First-principles data

monoclinic Cl5 H1 Ru1 (C2/c)
functional: HSE06
calculated bandgap: 1.9 eV

triclinic magnesium hafnium beryllium boride (Mg3HfBe2B26) (P-1)
functional: G₀W₀@r²SCAN
calculated fundamental band gap from G₀W₀: 1.21 eV

tetragonal barium magnesium bismuth fluoride (BaMgBiF) (P4/nmm), +2% biaxial strain in the (001) plane, other dimensions held
functional: r2SCAN
lowest optical phonon frequency at Γ (imaginary shown as negative): 50.12 cm⁻¹
mean high-frequency relative permittivity: 7.243
directionally averaged long-wavelength refractive index: 2.691

chalcopyrite MgSiP2 (I-42d), P on Si's site, in the growth that favours it most
functional: r²SCAN with HSE06 band edges
remark: further charges may be stable
formation energy for EF in the middle of the band gap: 0.69 eV

monoclinic C7H5P (Pc), on the lattice of C7H5As
functional: rVV10
remark: doubtful
orientationally averaged effective hole mass (harmonic average): 2.985 m_e

orthorhombic Nb1 P2 S8 (Cmce)
functional: r²SCAN+rVV10
number of 4d electrons per niobium atom in filled states: 4.0
occupied Nb 4d band center relative to the valence band maximum: -2.98 eV
number of 3p electrons per phosphorus atom in filled states: 2.8
number of 3p electrons per sulfur atom in filled states: 4.3
occupied S 3p band center relative to the valence band maximum: -3.39 eV

cubic lanthanum tantalum oxide (LaTa4O12) (Im-3m)
functional: r2SCAN
total magnetic moment per atom: 0.1 μ_B/atom

monoclinic calcium hafnium zirconium oxide (Ca2HfZrO6) (P21/c)
functional: r2SCAN
dNN(Hf–O): 2.08 angstrom
dNN(Zr–O): 2.10 angstrom
dNN(Ca–O): 2.33 angstrom

orthorhombic La5 N9 Si3 (Cmce), gap: HSE06, wavelength: 365, pitch: 164, height: 292
functional: an index that was given by hand
remark: with an index that was given by hand
efficiency η of a metalens zone (λ = 365 nm): 52 %
Re(ñ) of the film at 365 nm: 3.12
imaginary refractive index k of the film at 365 nm: 0.10

Ta2V0.75Fe0.25O6 (P42/mnm), disordered solid solution
functional: HSE06
calculated bandgap: 1.6 eV

tetragonal intermetallic Fe5Co3Ni2 (P4/mmm), (105) surface
functional: r2SCAN
work function Φ: 4.8 eV

Nb6IrSi (P-4m2), (100) surface
functional: r2SCAN
surface formation energy: 2.5 J/m²

tetragonal As4 Ge1 Mg2 Sn1 (I-4)
functional: r2SCAN
lowest optical phonon frequency at Γ (imaginary shown as negative): 71.82 cm⁻¹

tetragonal intermetallic Nb4MoRu (P4/mmm)
functional: r2SCAN
dNN(Nb–Ru): 2.76 angstrom
dNN(Nb–Mo): 2.77 angstrom

hexagonal C2 Mn4 P1 Zn1 (P-6m2)
functional: r2SCAN
imaginary part of the interband dielectric function at 3 eV: 16
imaginary part of the interband dielectric function at 5 eV: 11

Na2SnSiS4 (Pmn21)
functional: r²SCAN+rVV10 shifted to the HSE06 gap
photon energy hν at the 1 per micron onset of direct absorption: 3.09 eV
calculated absorption onset energy minus bandgap: 0.23 eV
photon energy hν at the 10 per micron onset of direct absorption: 3.11 eV
linear absorption coefficient (direct transitions, 589 nm): 0.00 per μm
maximum theoretical PV efficiency for a 0.5-micrometer-thick absorber (direct absorption only): 3.3 %

wolframite-type zinc molybdenum oxide, CB electrons
functional: HSE06+SOC
Seebeck coefficient α for a doping density of 1e+18/cm³ at 300 K: -522 uV/K
Seebeck coefficient α for a doping density of 1e+19/cm³ at 300 K: -326 uV/K
Seebeck coefficient α for a doping density of 1e+20/cm³ at 300 K: -148 uV/K
Seebeck coefficient α for a doping density of 1e+21/cm³ at 300 K: -45 uV/K

orthorhombic intermetallic Sr4Zn3Al (Pmm2)
functional: r2SCAN
remark: metallic, and in good metals electrons carry most of the heat
B/G: 2.19
speed of longitudinal sound waves: 3.46 km s⁻¹
speed of sound (transverse waves): 1.84 km s⁻¹
Debye velocity: 2.06 km s⁻¹
TD: 193 K
κph,min: 0.40 W/mK

Mg5Ga6 (Cmmm)
functional: r2SCAN
C11: 130 GPa
C12: 26.6 GPa
C13: 32.6 GPa
C22: 139 GPa
C23: 40.0 GPa
C33: 53.7 GPa

hexagonal sodium osmium oxide (Na2OsO4) (P-62m)
functional: r2SCAN
energy above the ground-state hull: 10 meV/atom
cohesive energy (E_coh): 4.61 eV per atom
mass per unit volume: 6.06 g cm⁻³
SOC-corrected formation energy: -1.529 eV per atom

tetragonal intermetallic Mg2RhPt (P4/mmm)
functional: r2SCAN
number of 4d electrons per rhodium atom in filled states: 8.9
centroid of the occupied Rh 4d PDOS (EF = 0): -1.73 eV
number of 5d electrons per platinum atom in filled states: 9.4
centroid of the occupied Pt 5d PDOS (EF = 0): -3.09 eV

Fr2NaAsF6 (Fm-3m)
functional: r2SCAN
density-of-states mass of conduction electrons: 8.1 m_e
effective conduction band density of states (300 K): 5.8e+20 cm⁻³
energy difference between the first and second conduction bands: 0.00 eV
hole mass: 6.6 m_e
hole DOS mass mdh: 18 m_e
valence band effective density of states Nv at 300 K: 1.8e+21 cm⁻³

trigonal O1 S2 Sr3 (P-3m1)
functional: PBEsol
lowest optical phonon frequency at Γ (imaginary shown as negative): 81.98 cm⁻¹
mean high-frequency relative permittivity: 4.752
directionally averaged long-wavelength refractive index: 2.180
ne − no: 0.000

orthorhombic erbium copper silicide (Er3Cu4Si4) (Immm)
functional: r2SCAN
plasma frequency ωp: 3.2 eV
⟨v_F²⟩^(1/2): 0.56 ×10⁶ m/s
logarithmic average phonon frequency ω_log: 18 meV
coupling-weighted RMS phonon energy: 25 meV
EPC constant λ × second moment of the phonon energy ⟨ω²⟩: 110 meV²
energy below which phonons contribute 50% of the EPC constant λ: 17 meV

Sn7STe6 (C2/m)
functional: r2SCAN
average nearest-neighbor distance at the 6-coordinate Sn site: 3.152 angstrom

orthorhombic barium strontium magnesium arsenide (BaSrMgAs2) (Cmc21)
functional: r²SCAN+rVV10
electron effective mass along a: 0.18 m_e
electron effective mass along c: 0.71 m_e
electron mass parallel to the b-axis: 0.93 m_e

3R-copper(I) aluminate
functional: B3LYP
calculated bandgap: 3.8 eV

mu-Mo6Co7, (01-12) surface, Mo2Co2 termination above Co
functional: r2SCAN
work function Φ: 4.5 eV

cubic magnesium rhodium iridium germanide (MgRhIrGe) (F-43m)
functional: r2SCAN
Rh 4d contribution to N(EF) in states per eV per Rh atom: 0.64
Ir 5d contribution to N(EF) in states per eV per Ir atom: 0.46
Ge 4s contribution to N(EF) in states per eV per Ge atom: 0.051
Ge 4p contribution to N(EF) in states per eV per Ge atom: 0.20

rhombohedral intermetallic SrCaPdAl (R3m)
functional: r²SCAN+rVV10
size of the Ca NMR quadrupolar coupling CQ: 0.421 MHz
frequency of the uppermost Ca NQR line: 0.090 MHz
main component Vzz of the EFG tensor at Pd: 3.79 ×10²¹ V/m²
Pd quadrupolar asymmetry parameter ηQ: 0.00
size of the Pd NMR quadrupolar coupling CQ: 60.4 MHz
frequency of the uppermost Pd NQR line: 18.1 MHz

monoclinic rubidium beryllium plutonium selenide (RbBePuSe3) (P21/m)
functional: r²SCAN+rVV10 shifted to the HSE06 gap
long-wavelength refractive index: 2.20
optical dielectric constant: 4.84
refractive index at 589 nm: 2.47
long-wavelength refractive-index anisotropy: 0.253
birefringence at 589 nm: 0.587
photon energy hν at the 1 per micron onset of direct absorption: 2.12 eV

orthorhombic nickel platinum sulfide (Ni2PtS4) (Imma)
functional: r2SCAN
C44: 51.2 GPa
C55: 49.9 GPa
C66: 45.8 GPa